O3-type KCrO2 by harmonic phonons (r²SCAN+U, with PBE+U's Born charges) -> vibrational entropy at 298 K (r2SCAN+U) 72.8 J/(mol K), upper limit over lower limit of the lowest-frequency gap in the r2SCAN+U phonon spectrum (set to 1 without a gap) 1.06, wavenumber of the largest imaginary mode at the r²SCAN+U level (written as negative, 0 if absent) 0 cm^-1, average phonon frequency (r2SCAN+U) 341 cm^-1, maximum phonon frequency (r2SCAN+U) 621 cm^-1, zero-point energy (r2SCAN+U) 63.5 meV atom⁻¹